DFT results

Q: What does r2SCAN give for Sc<sub>3</sub>SiTe<sub>2</sub> (space group C2/m, monoclinic)?
A: The states at Fermi level with spin-orbit coupling is 0.43 per eV per atom.

Task: estimate the r²SCAN+rVV10 result for Nb<sub>2</sub>PtSe<sub>4</sub>S<sub>2</sub> (space group C2/m, monoclinic).
Answer: states at Fermi level with spin-orbit coupling 0.15 per eV per atom

Task: estimate the r2SCAN result for SnNb<sub>3</sub>Se<sub>6</sub> (space group P6<sub>3</sub>/mcm, hexagonal).
Answer: states at Fermi level with spin-orbit coupling 0.34 per eV per atom

Task: estimate the r²SCAN+rVV10 result for NiPt<sub>5</sub>Te<sub>12</sub> (space group C2/m, monoclinic).
Answer: states at Fermi level with spin-orbit coupling 0.33 per eV per atom

Q: What does r2SCAN give for Sc<sub>6</sub>Cu<sub>2</sub>Sn (space group Immm, orthorhombic)?
A: The states at Fermi level with spin-orbit coupling is 0.73 per eV per atom.

Task: estimate the r2SCAN result for BaSrInSn (space group Amm2, orthorhombic).
Answer: states at Fermi level with spin-orbit coupling 0.43 per eV per atom

Q: What does r2SCAN give for V2WCr3 (space group Cmmm)?
A: The states at Fermi level with spin-orbit coupling is 0.74 per eV per atom and the cohesive energy with spin-orbit coupling is 4.50 eV/atom.

Q: What does r2SCAN give for SrPt2Ge2 (space group I4/mmm)?
A: The states at Fermi level with spin-orbit coupling is 0.48 per eV per atom.

Task: estimate the r2SCAN result for SrYAu2 (space group P4/mmm).
Answer: states at Fermi level with spin-orbit coupling 0.70 per eV per atom

Task: estimate the r2SCAN result for Ni<sub>4</sub>Pt<sub>4</sub>Cu<sub>5</sub> (space group I4/m, tetragonal).
Answer: states at Fermi level with spin-orbit coupling 0.75 per eV per atom and cohesive energy with spin-orbit coupling 4.57 eV/atom

Q: What does r²SCAN+rVV10 give for Ag3PtBr6F2 (space group C2/m)?
A: The states at Fermi level with spin-orbit coupling is 0.40 per eV per atom.

Q: What does r2SCAN give for Y<sub>6</sub>Ru<sub>5</sub>Au (space group Immm, orthorhombic)?
A: The states at Fermi level with spin-orbit coupling is 0.51 per eV per atom.

Task: estimate the r²SCAN+U result for Bi2MnSbO8 (space group Cmmm).
Answer: states at Fermi level with spin-orbit coupling 0.19 per eV per atom

Task: estimate the r2SCAN result for CoPTe (space group Pmn21).
Answer: states at Fermi level with spin-orbit coupling 0.10 per eV per atom

Q: What does r²SCAN+rVV10 give for lanthanum antimonide (LaSb) (space group P4/mmm, tetragonal)?
A: The states at Fermi level with spin-orbit coupling is 0.34 per eV per atom.

Q: What does r²SCAN+rVV10 give for AuZnBi (space group R-3m, rhombohedral)?
A: The states at Fermi level with spin-orbit coupling is 0.42 per eV per atom.

Task: estimate the r2SCAN result for TiIr<sub>2</sub>Cu (space group P4/mmm, tetragonal).
Answer: states at Fermi level with spin-orbit coupling 0.84 per eV per atom and cohesive energy with spin-orbit coupling 5.89 eV/atom

Task: estimate the r2SCAN result for La2Au3Ga2 (space group Cmcm).
Answer: states at Fermi level with spin-orbit coupling 0.58 per eV per atom

Task: estimate the r2SCAN result for Hf3Ge (space group I-4).
Answer: states at Fermi level with spin-orbit coupling 0.79 per eV per atom

Task: estimate the r2SCAN result for ScAgSn2 (space group P4/mmm).
Answer: states at Fermi level with spin-orbit coupling 0.44 per eV per atom

Task: estimate the r²SCAN+rVV10 result for AuAsTe<sub>2</sub> (space group P4/mmm, tetragonal).
Answer: states at Fermi level with spin-orbit coupling 0.46 per eV per atom

Q: What does r2SCAN give for SrAuZnSn2 (space group I-4m2)?
A: The states at Fermi level with spin-orbit coupling is 0.25 per eV per atom.

Q: What does r2SCAN give for Ba<sub>5</sub>MgAu<sub>2</sub> (space group I4/mcm, tetragonal)?
A: The states at Fermi level with spin-orbit coupling is 0.91 per eV per atom.

Q: What does r2SCAN give for CaNiSb (space group Pnma, orthorhombic)?
A: The states at Fermi level with spin-orbit coupling is 0.55 per eV per atom.

Q: What does r2SCAN give for Sc2Ir6B (space group Fm-3m)?
A: The states at Fermi level with spin-orbit coupling is 0.44 per eV per atom and the cohesive energy with spin-orbit coupling is 6.64 eV/atom.

Task: estimate the r2SCAN result for Ti<sub>6</sub>PtZn (space group Pm-3, cubic).
Answer: states at Fermi level with spin-orbit coupling 1.03 per eV per atom and cohesive energy with spin-orbit coupling 4.72 eV/atom

Q: What does r2SCAN give for NiIr (space group P-6m2, hexagonal)?
A: The states at Fermi level with spin-orbit coupling is 1.22 per eV per atom and the cohesive energy with spin-orbit coupling is 5.44 eV/atom.

Q: What does r2SCAN give for Sc<sub>11</sub>Pt<sub>4</sub>In<sub>9</sub> (space group Cmmm, orthorhombic)?
A: The states at Fermi level with spin-orbit coupling is 0.41 per eV per atom.

Q: What does r²SCAN+rVV10 give for BaRhBiSb (space group Cmcm, orthorhombic)?
A: The states at Fermi level with spin-orbit coupling is 0.53 per eV per atom.

Task: estimate the r2SCAN result for SrSn<sub>4</sub> (space group Cmcm, orthorhombic).
Answer: states at Fermi level with spin-orbit coupling 0.45 per eV per atom

Q: What does r2SCAN give for Sc<sub>4</sub>GaTe<sub>3</sub> (space group P2/c, monoclinic)?
A: The states at Fermi level with spin-orbit coupling is 0.37 per eV per atom.

Q: What does r2SCAN give for BaRhPdSn<sub>2</sub> (space group P4/nmm, tetragonal)?
A: The states at Fermi level with spin-orbit coupling is 0.45 per eV per atom.